First-principles data

When ZrTiGa [P63/mmc] is calculated with r2SCAN meta-GGA, the Re(ε) at 633 nm is 3.0 and the imaginary relative permittivity (2nk) at 633 nm is 21.